DFT-r2SCAN predicts that BaGa4Al3 in P4/mmm, no. 123 has a zz component of the Ba electric-field-gradient tensor in its principal axis system of -1.06 ×10²¹ V/m², an EFG asymmetry parameter η at the Ba site of 0.00, a Ba quadrupolar coupling magnitude of 6.05 MHz, a highest ν_NQR(Ba) of 3.03 MHz, a zz component of the Ga electric-field-gradient tensor in its principal axis system of -4.91 ×10²¹ V/m² and an EFG asymmetry parameter η at the Ga site of 0.01.
DFT-HSE06 predicts that As2Se2S in C2/m, no. 12 has a calculated band-gap energy of 1.11 eV. In the lab, As2Se2S (amorphous) shows an optical gap of 1.94 eV.
DFT-r2SCAN predicts that Pd2TiIn in P6_3/mmc, no. 194 has a ratio of absorption cross-section to particle volume for a small sphere suspended in water at wavelengths of 400 to 700 nm of 14 μm²/μm³ and a ratio of absorption cross-section to particle volume for a small sphere suspended in water at wavelengths of 700 to 1350 nm of 4.5 μm²/μm³.
DFT-r2SCAN gives PdCu5Ge2 in Pbam, no. 55 a partial DOS of Pd 4d states at EF per eV and Pd atom of 0.26, a partial DOS of Cu 3d states at EF per eV and Cu atom of 0.12, a partial DOS of Ge 4s states at EF per eV and Ge atom of 0.082 and a partial DOS of Ge 4p states at EF per eV and Ge atom of 0.52.
vdW-DF3-opt2 predicts that Ba4N2HBr in R-3m has a calculated band-gap energy of 1.06 eV.
DFT-r2SCAN predicts that KCu4Se3 in P4/mmm has a TCR at 300 K of 0.34 % per K, a specific electrical resistance at 77 K of 18 uOhm cm, a ρ_wire (8 nm, 300 K, best of three axes) of 87 uOhm cm, a current-weighted electron mean free path at 300 K of 4.4 nm, a Drude relaxation time at 300 K of 12 fs and a κel at 300 K from the Wiedemann–Franz relation of 9.0 W/m·K.
DFT-r2SCAN gives ZrAs2 in Pnma, no. 62 a Drude plasma frequency in the a direction of 2.1 eV, a plasma frequency along the b axis of 2.0 eV and a plasma energy along the c axis of 1.2 eV.
DFT-r2SCAN gives LiCo5Al6 in Cmmm, no. 65 a density of electronic states at εF of 0.34 per eV per atom.
PET-OMAD-S (machine-learned potential) predicts that Y3Rh2In in P4/mmm, no. 123 has a frequency of the lowest Γ-point optical mode (negative values denote imaginary frequencies) of 61.17 cm^-1.
DFT-r2SCAN gives LuU4O4S5 in I4/mmm, no. 139 an unscreened Drude ħω_p of 1.45 eV, a lowest principal unscreened plasma frequency of 0.14 eV, a ħω of the lowest plasmon of 17.32 eV, an αs (opaque sample) of 78 %, a luminous transmittance of a 10 nm thick film of 78 % and a width of the energy range where the principal components of Re ε differ in sign of 0.08 eV.
DFT-r2SCAN gives Zr6MoZn5 in Cmmm, no. 65 an elastic modulus c11 of 194 GPa, an elastic modulus c12 of 59.6 GPa, an elastic modulus c13 of 101 GPa, an elastic modulus c22 of 199 GPa, an elastic modulus c23 of 99.6 GPa and an elastic modulus c33 of 153 GPa.
HSE06 with spin-orbit coupling where it matters, over all directions gives YInN2 in Pna2_1, no. 33 an electron effective mass of 0.38 m_0.